Calculated properties

Task: estimate the optB88-vdW result for BiSrS2F in #129.
Answer: cell volume (Z = 2) 233.6 Å³

Q: What does r²SCAN give for BaY2Si3O10 in P21/m?
A: The cell volume V (Z = 2) is 434.9 Å³.

Task: estimate the LDA result for In in Pa-3.
Answer: unit cell volume 200.9 Å³ and number of atoms in the cell 8

Task: estimate the EAM (force field) result for B2 PdMg.
Answer: unit-cell volume 35.90 Å³ and number of atoms in the cell 2

Q: What does PET-MAD-S 1.6 (machine-learned potential) give for InPdLaSr in #216?
A: The cell volume is 451.7 Å³, the number of formula units Z is 4 and the volume per atom is 28.23 Å³.

Q: What does HSE give for HgCu2SiS2Te2 in #1?
A: The volume of the unit cell (Z = 1) is 188.3 Å³.

Q: What does PBE+D3(BJ) give for InCu in #166?
A: The conventional cell volume (hexagonal axes) is 105.4 Å³, the number of formula units Z is 3 and the volume per atom is 17.57 Å³.

Task: estimate the r²SCAN result for MnO2H in C2/m.
Answer: volume of the conventional unit cell (Z = 2) 72.00 Å³

Q: What does PET-OMat-S (machine-learned potential) give for Hf2Nb4B5 in C2?
A: The unit cell volume is 306.0 Å³, the number of formula units Z is 2 and the volume per atom is 13.91 Å³.

Q: What does r²SCAN give for In2GaZnAu4Sr2 in #21?
A: The unit cell volume is 464.1 Å³ and the number of formula units Z is 2.

Q: What does SevenNet-0 (machine-learned potential) give for NiHf4Sb in #124?
A: The unit-cell volume is 242.9 Å³ and the number of atoms in the cell is 12.

Q: What does GGA-PBEsol give for AgLuSrSe3 in #12?
A: The volume of the conventional unit cell (24 atoms) is 589.5 Å³.

Task: estimate the PET-OMat-S (machine-learned potential) result for ZnRhSr in #62.
Answer: volume of the unit cell (12 atoms) 260.5 Å³ and volume per atom 21.71 Å³

Task: estimate the r²SCAN result for SnGa2ZnP4 in #121.
Answer: unit-cell volume 342.4 Å³, number of atoms in the cell 16 and volume per atom 21.40 Å³

Task: estimate the GGA-PBEsol result for AuAg2Li3F6 in #12.
Answer: conventional cell volume 282.9 Å³ and number of atoms in the cell 24

Q: What does HSE06+D3 give for ZnNa2Ge2S6 in #9?
A: The cell volume V is 964.5 Å³, the number of formula units Z is 4 and the volume per atom is 21.92 Å³.

Q: What does r²SCAN+D3(BJ) give for Pt2ZrHfS6Se2 in #8?
A: The unit cell volume is 514.4 Å³ and the number of atoms in the cell is 24.

Q: What does PET-OMat-S (machine-learned potential) give for Ru4GeSi3 in #6?
A: The unit-cell volume is 111.8 Å³, the number of atoms in the cell is 8 and the volume per atom is 13.97 Å³.

Q: What does r²SCANh give for indium pyrosilicate (In2Si2O7) in #14?
A: The unit cell volume is 517.9 Å³ and the number of atoms in the cell is 44.

Q: What does r²SCAN give for Al3U2C4 in #194?
A: The volume of the unit cell (Z = 2) is 238.3 Å³ and the volume per atom is 13.24 Å³.

Q: What does PET-OMAD-S (machine-learned potential) give for Hf5NbC6 in #164?
A: The unit cell volume is 144.1 Å³, the number of formula units Z is 1 and the volume per atom is 12.01 Å³.

Task: estimate the r²SCAN+D3(BJ) result for YBiO3 in #148.
Answer: unit cell volume (hexagonal axes, Z = 6) 456.4 Å³

Task: estimate the GGA-PBE result for titanium monosilicide (TiSi) in #65.
Answer: unit cell volume 58.45 Å³, number of atoms in the cell 4 and volume per atom 14.61 Å³

Q: What does MACE-MPA-0 (machine-learned potential) give for AuYSb2 in #129?
A: The unit cell volume (Z = 2) is 194.2 Å³.